Calculated properties

With r2SCAN, we obtain for Mg and Mn on each other's sites in Mg5MnRh6 in Cmmm (charge: 0) an energy to exchange two nearby atoms of 0.09 eV.
Calculations on Te/Y site exchange in Y3NTe3 in P2_1/c (charge: 0) with r2SCAN+rVV10 (remark: ends as another defect, in which an exchanged atom lies far from the site that it was given) yield an energy to exchange two nearby atoms of 5.64 eV.
With r2SCAN, we obtain for Bi/Nb site exchange in bismutocolumbite (BiNbO4) (charge: 0) an energy to exchange two nearby atoms of 2.06 eV.
Calculations on N and Zr on each other's sites in Zr3N4 in Pnma (charge: 0) with r2SCAN (remark: ends as another defect, in which an exchanged atom lies far from the site that it was given) yield an energy to exchange two nearby atoms of 10.94 eV.
With r2SCAN, we obtain for Sb/Si site exchange in Tm5Si2Sb2 in Cmce (charge: 0) an energy to exchange two nearby atoms of 0.71 eV.
Calculations on Ag/As site exchange in Ag3AsS4 in I-42m (charge: 0) with r2SCAN yield an energy to exchange two nearby atoms of 2.61 eV.
With r2SCAN+rVV10, we obtain for Mo and Te on each other's sites in 2H-MoTe2 in P63/mmc (charge: 0) an energy to exchange two nearby atoms of 6.06 eV.
With r2SCAN+rVV10, we obtain for Cd and Hg on each other's sites in Hg2CdS3 in Cc (charge: 0) an energy to exchange two nearby atoms of -0.01 eV.
Calculations on O/P site exchange in quartz-type BPO4 in P3_121 (charge: 0) with r2SCAN (remark: ends as another defect, in which an exchanged atom lies far from the site that it was given) yield an energy to exchange two nearby atoms of 14.20 eV.
Calculations on Ge/Sn site exchange in ordered CdSn0.5Ge0.5P2 in I-4 (charge: 0) with r2SCAN yield an energy to exchange two nearby atoms of 0.09 eV.
Calculations on Ge/Sr site exchange in gamma-Sr2GeSe4 (charge: 0) with r2SCAN+rVV10 yield an energy to exchange two nearby atoms of 2.72 eV.
With r2SCAN, we obtain for Ba/V site exchange in Ba2V2O7 in P-1 (charge: 0) (remark: ends as another defect, in which an exchanged atom lies far from the site that it was given) an energy to exchange two nearby atoms of 4.62 eV.
With r2SCAN+U, we obtain for Mn and Sc on each other's sites in Mn2Sc2O7 in Fd-3m (charge: 0) an energy to exchange two nearby atoms of 3.30 eV.
With r2SCAN+U, we obtain for Mn/Sr site exchange in Sr5Mn5O13 in P4/m (charge: 0) an energy to exchange two nearby atoms of 4.14 eV.
With r2SCAN, we obtain for Co/Mn site exchange in TiNiSi-type MnCoGe (charge: 0) an energy to exchange two nearby atoms of 1.37 eV.